Calculated properties

Within r²SCAN, tetragonal Al2Ni9Sc (P4/mmm, no. 123) (remark: metallic, and in good metals electrons carry most of the heat) is found to have a K/μ of 2.01, a longitudinal speed of sound of 6.40 km s⁻¹, a shear wave velocity of 3.50 km s⁻¹, an average sound velocity of 3.90 km s⁻¹, a Debye temperature of 516 K and a theoretical minimum κ_L of 1.5 W/(m·K).

Within r²SCAN, KIrO3 (Pn-3) is found to have a K/μ of 2.14, a longitudinal speed of sound of 5.03 km s⁻¹, a shear wave velocity of 2.70 km s⁻¹, an average sound velocity of 3.02 km s⁻¹, a Debye temperature of 372 K and a theoretical minimum κ_L of 1.0 W/(m·K).

double perovskite GdSr2SbO6 was studied in r²SCAN, where its K/μ equals 1.94, its longitudinal speed of sound equals 6.12 km s⁻¹, its shear wave velocity equals 3.38 km s⁻¹, its average sound velocity equals 3.77 km s⁻¹, its Debye temperature equals 462 K and its theoretical minimum κ_L equals 1.2 W/(m·K).

Within r²SCAN, tetragonal AlGaCu2Y (P4/nmm, no. 129) (remark: metallic, and in good metals electrons carry most of the heat) is found to have a K/μ of 2.38, a longitudinal speed of sound of 5.16 km s⁻¹, a shear wave velocity of 2.68 km s⁻¹, an average sound velocity of 3.00 km s⁻¹, a Debye temperature of 347 K and a theoretical minimum κ_L of 0.89 W/(m·K).

Within r²SCAN, monoclinic PdNiTi (C2/m, no. 12) (remark: metallic, and in good metals electrons carry most of the heat) is found to have a K/μ of 3.12, a longitudinal speed of sound of 5.49 km s⁻¹, a shear wave velocity of 2.60 km s⁻¹, an average sound velocity of 2.92 km s⁻¹, a Debye temperature of 364 K and a theoretical minimum κ_L of 1.0 W/(m·K).

Within r²SCAN, Ni2Pt3Cu3 (Immm) (remark: metallic, and in good metals electrons carry most of the heat) is found to have a K/μ of 3.05, a longitudinal speed of sound of 4.56 km s⁻¹, a shear wave velocity of 2.17 km s⁻¹, an average sound velocity of 2.45 km s⁻¹, a Debye temperature of 311 K and a theoretical minimum κ_L of 0.90 W/(m·K).

Within r²SCAN, Ca5In2 (R-3m) (remark: metallic, and in good metals electrons carry most of the heat) is found to have a K/μ of 1.47, a longitudinal speed of sound of 4.25 km s⁻¹, a shear wave velocity of 2.54 km s⁻¹, an average sound velocity of 2.81 km s⁻¹, a Debye temperature of 260 K and a theoretical minimum κ_L of 0.50 W/(m·K).

CdP4O11 (P-1) was studied in r²SCAN, where its K/μ equals 1.30, its longitudinal speed of sound equals 4.31 km s⁻¹, its shear wave velocity equals 2.66 km s⁻¹, its average sound velocity equals 2.93 km s⁻¹, its Debye temperature equals 366 K and its theoretical minimum κ_L equals 0.94 W/(m·K).

hexagonal Ba3CoC3N3 (P6_3/m, no. 176) was studied in r²SCAN, where its K/μ equals 2.21, its longitudinal speed of sound equals 4.49 km s⁻¹, its shear wave velocity equals 2.38 km s⁻¹, its average sound velocity equals 2.66 km s⁻¹, its Debye temperature equals 289 K and its theoretical minimum κ_L equals 0.69 W/(m·K).

triclinic GaSe2 (P-1, no. 2) was studied in r2SCAN+rVV10, where its K/μ equals 1.65, its longitudinal speed of sound equals 2.89 km s⁻¹, its shear wave velocity equals 1.67 km s⁻¹, its average sound velocity equals 1.85 km s⁻¹, its Debye temperature equals 185 K and its theoretical minimum κ_L equals 0.39 W/(m·K).

Within r²SCAN, Fr2KBiF6 (Fm-3m) is found to have a K/μ of 2.09, a longitudinal speed of sound of 2.98 km s⁻¹, a shear wave velocity of 1.61 km s⁻¹, an average sound velocity of 1.80 km s⁻¹, a Debye temperature of 190 K and a theoretical minimum κ_L of 0.43 W/(m·K).

Within r2SCAN+rVV10, C13H18Cl2FeN4O (P1) is found to have a K/μ of 2.58, a longitudinal speed of sound of 3.76 km s⁻¹, a shear wave velocity of 1.90 km s⁻¹, an average sound velocity of 2.13 km s⁻¹, a Debye temperature of 294 K and a theoretical minimum κ_L of 0.91 W/(m·K).